DFT results

Q: What does DFT-PBE give for Ta3CoPt2Al3 [P-62c]?
A: The unit-cell volume (Z = 2) is 283.0 Å³.

Task: estimate the PET-MAD-S 1.6 (machine-learned potential) result for Pt2AuAg [P2/m].
Answer: unit-cell volume 64.75 Å³ and number of atoms in the cell 4

Task: estimate the r²SCAN+SOC result for Pb2IrRhN2 [Pmmm].
Answer: conventional cell volume 113.0 Å³ and number of atoms in the cell 6

Q: What does DFT-r2SCAN give for MgAl3SiP5 [P21]?
A: The volume of the conventional unit cell is 828.4 Å³, the number of atoms in the cell is 40 and the volume per atom is 20.71 Å³.

Q: What does DFT-r2SCAN give for La2HfN2S2 [I41/acd]?
A: The unit-cell volume is 1077 Å³, the number of formula units Z is 8 and the volume per atom is 19.23 Å³.

Q: What does SevenNet-l3i5 (machine-learned potential) give for the Eu-Cu-Al compound EuCu2Al [R-3m]?
A: The volume of the unit cell (hexagonal axes) is 237.3 Å³ and the number of atoms in the cell is 12.

Task: estimate the DFT-PBE result for lanthanum scandium tantalum nitride (La2Sc3Ta4N11) [C2/m].
Answer: volume of the conventional unit cell (40 atoms) 491.2 Å³ and volume per atom 12.28 Å³

Task: estimate the DFT-PBEsol result for Ga2S2Se [I4_1md].
Answer: unit-cell volume 494.7 Å³ and number of atoms in the cell 20

Task: estimate the DFT (LDA) result for As2Ga6PSb3 [P31m].
Answer: conventional cell volume 296.7 Å³ and number of formula units Z 1

Q: What does DFT-r2SCAN give for potassium manganese zinc phosphide (KMn2Zn2P3) [R-3m]?
A: The unit-cell volume (hexagonal axes) is 482.2 Å³ and the number of formula units Z is 3.

Q: What does DFT-PBE give for KCrO2 [R3m]?
A: The conventional cell volume (hexagonal axes) is 147.5 Å³, the number of formula units Z is 3 and the volume per atom is 12.29 Å³.

Task: estimate the DFT-r2SCAN result for Ti2NiPtGe2 [P-4m2].
Answer: unit cell volume (6 atoms) 97.27 Å³